First-principles data

When monoclinic CuCo₂Se₄ (C2/m) is calculated with r2SCAN meta-GGA, the bare plasma frequency ω_pl is 2.81 eV, the Fermi velocity v_F (rms) is 3.57 ×10⁵ m/s, the resistivity–mean free path product (ρλ) is 26.0 ×10⁻¹⁶ Ω m², the minimum plasma frequency is 2.14 eV, the ω_p,max is 3.14 eV and the figure of merit ρλ along the optimal transport axis is 21.3 ×10⁻¹⁶ Ω m². When rhombohedral SrGaSbO (R3m) is calculated with r2SCAN+rVV10, the mean atomic volume is 23.4 Å^3/atom. When tetragonal ZrTi₂Ru₃ (P4/mmm) is calculated with r2SCAN meta-GGA, the principal EFG component V_zz at the Ti site is -0.41 ×10²¹ V/m², the asymmetry parameter of the electric field gradient at Ti is 0.00, the magnitude of e²qQ/h at the Ti site is 2.44 MHz and the highest zero-field quadrupole resonance frequency of the Ti nuclei is 0.522 MHz. When tetragonal LaScNi₂Bi₂ (P4̄m2) is calculated with r2SCAN meta-GGA, the total magnetic moment per atom is 0.00 μB/atom. When Zr2RhAl3 (P63/mmc) is calculated with r2SCAN meta-GGA, the unscreened Drude ħω_p is 3.03 eV, the smallest principal value of unscreened ħω_p is 2.50 eV, the position of the lowest plasmon resonance is 17.54 eV, the absorptance averaged over the solar spectrum in the opaque limit is 45 %, the VLT (10 nm film) is 25 % and the spectral width of the indefinite-permittivity range is 0.00 eV. When HfCoSi2 (Immm) is calculated with r2SCAN meta-GGA, the Bader partial charge averaged over Hf sites is 1.49 e, the Bader partial charge averaged over Co sites is -0.59 e and the Bader partial charge averaged over Si sites is -0.45 e. We ran r2SCAN+U fit to orders on Ni5HfO4(BO3)2 (Pnma) (transition: Néel) and found that its T_N^MF (total-energy mapping) is 140 K, its θ_CW (fit to energies of magnetic configurations) is -26 K, its magnon band width W_mag (fit to spin configurations) is 44 meV and its spin-wave velocity (total-energy mapping) is 3.9 km s⁻¹. When Ir2AuBe3 (P4/mmm) is calculated with r2SCAN meta-GGA, the unscreened Drude ħω_p is 6.63 eV, the smallest principal value of unscreened ħω_p is 5.33 eV, the position of the lowest plasmon resonance is 23.34 eV, the −Re(ε)/Im(ε) at a wavelength of 633 nm is 0.35, the absorptance averaged over the solar spectrum in the opaque limit is 37 % and the VLT (10 nm film) is 38 %. When tetragonal Ta₂Fe₅AlB₂ (P4/mbm) is calculated with r2SCAN meta-GGA, the Ta 5d partial density of states at the Fermi level per eV per Ta atom is 0.10, the Fe 3d partial density of states at the Fermi level per eV per Fe atom is 0.56, the Al 3p partial density of states at the Fermi level per eV per Al atom is 0.056 and the B 2p partial density of states at the Fermi level per eV per B atom is 0.048. We ran r2SCAN shifted to the HSE06 gap+SOC on TlBiZn2Cl8 (R-3) and found that its energy at which direct absorption first reaches 1 per micrometre is 3.51 eV, its calculated absorption onset relative to the band gap is 0.04 eV, its energy at which direct absorption first reaches 10 per micrometre is 3.76 eV, its linear absorption coefficient (direct transitions, 589 nm) is 0.00 per μm and its photovoltaic efficiency limit of a 0.5 μm film from direct optical transitions is 1.2 %. We ran r2SCAN meta-GGA on W3B2 (P4/mbm) and found that its W 5d PDOS per atom integrated over occupied states is 4.9, its centroid of the occupied W 5d PDOS (E_F = 0) is -4.16 eV, its B 2p PDOS per atom integrated over occupied states is 2.6 and its centroid of the occupied B 2p PDOS (E_F = 0) is -5.38 eV. We ran r2SCAN meta-GGA on a (110)-oriented film of BaCa₂Mg (~12 Å thick, indexed on the ordered crystal's axes) and found that its DOS near E_F (about ±0.2 eV) is 1.221 states/eV per atom. When monoclinic Fe₃NiP₈ (P2/m) is calculated with r2SCAN meta-GGA, the rigidity modulus is 143 GPa, the Young's modulus (Y) is 336 GPa, the Poisson ratio (ν) is 0.18, the volumetric mass density is 5.10 g/cm3, the modulus of hydrostatic compression is 167 GPa and the universal anisotropy factor A_U is 0.76. When TbMoO4F (P21/c) (at 300 K) is calculated with r2SCAN meta-GGA, the median mean free path of heat-carrying phonons is 26 nm, the v_median of heat-carrying phonons is 2.3 km s⁻¹ and the κ-weighted median phonon relaxation time is 9.2 ps. We ran r2SCAN meta-GGA on cubic TaNi₅ (F4̄3m) and found that its total DOS at the Fermi energy calculated with SOC is 0.69 per eV per atom and its cohesive energy including spin-orbit coupling is 5.26 eV/atom. When 1L GaS on a VSe₂ electrode is calculated with r2SCAN+rVV10, the ideal work of separation (unrelaxed) is 0.241 J/m^2, the monolayer–substrate separation is 3.496 angstrom, the work function Φ of the contact is 5.230 eV and the vacuum level shift on adding the 2D layer is -0.109 eV.